Task: estimate the r²SCAN+rVV10 with HSE06 band edges result for Te on Hg's site in Hg2ZnTe3 in Cc (site 4a at 0 0.08 0).
Answer: E_ZPL (electron capture, initial charge +1) 0.39 eV, relaxation energy E_rel (electron capture, initial charge +1) 0.36 eV, mean energy of the phonons coupled to electron capture by a center of charge +1 12 meV and classical barrier for nonradiative electron capture in the +1 charge state 0.00 eV

Task: estimate the r²SCAN+rVV10 with HSE06 band edges result for an As vacancy in Sr3AlAs3 in No. 64 (at (x, y, z) = (0.16, 0.2, 0.62), Wyckoff 16g) (remark: further charges may be stable).
Answer: E_ZPL (electron capture, initial charge +2) 1.09 eV, relaxation energy E_rel (electron capture, initial charge +2) 0.42 eV, mean energy of the phonons coupled to electron capture by a center of charge +2 23 meV, HR factor S, lower limit (e⁻ capture, charge state +2) 18.2, classical barrier for nonradiative electron capture in the +2 charge state 0.27 eV and luminescence band maximum for radiative capture of an electron by the defect with charge +2 0.67 eV

Task: estimate the r²SCAN+rVV10 with HSE06 band edges result for Te on Ga's site in GaTeCl in Pnnm.
Answer: zero-phonon transition energy for hole capture by the q = -1 defect 1.74 eV, relaxation energy E_rel (hole capture, initial charge -1) 0.42 eV, avg. phonon energy (h⁺ capture at q = -1) 18 meV, PL peak position for radiative hole capture by the -1 charge state 1.32 eV and photoluminescence linewidth at 300 K for recombination of a valence-band hole with the defect in charge state -1 0.35 eV

Q: What does r²SCAN with HSE06 band edges give for the H interstitial in Sc6WO12 in No. 148?
A: The zero-phonon transition energy for hole capture by the q = 0 defect is 3.68 eV, the relaxation energy E_rel (hole capture, initial charge 0) is 0.93 eV, the avg. phonon energy (h⁺ capture at q = 0) is 82 meV, the Huang–Rhys factor S (lower bound, hole capture, q = 0) is 11.4, the crossing-point barrier for nonradiative multiphonon hole capture by the center in charge state 0 is 2.03 eV and the PL peak position for radiative hole capture by the 0 charge state is 2.75 eV.